First-principles data

Q: What does DFT (r2SCAN) give for Hf$_{3}$Si$_{2}$ in contact with InGaAs$_{2}$ (110)?
A: The interface energy is 0.82 J m⁻².

Q: What does DFT (r2SCAN) give for LaIr2 on ZnO(10-10)?
A: The interface energy is -1.09 J m⁻².

Q: What does DFT (r2SCAN) give for Rh2Ge on CdZnTe2(001)?
A: The interface energy is 1.05 J m⁻².

Task: estimate the DFT (r2SCAN) result for HfW2 on AlN(0001).
Answer: interface energy 1.87 J m⁻²

Task: estimate the DFT (r2SCAN) result for Pd2Ge on H-terminated diamond(001).
Answer: interface energy 1.41 J m⁻²

Q: What does DFT (r2SCAN) give for NbO on BAs(110)?
A: The interface energy is -0.51 J m⁻².

Task: estimate the DFT (r2SCAN) result for VPt on CdTe(001).
Answer: interface energy 1.25 J m⁻²

Q: What does DFT (r2SCAN) give for TiAl in contact with 3C-SiC (100)?
A: The interface energy is 1.59 J m⁻².